DFT results

C6Yb in No. 194 by r2SCAN+rVV10 → volume 10.1 Å^3/atom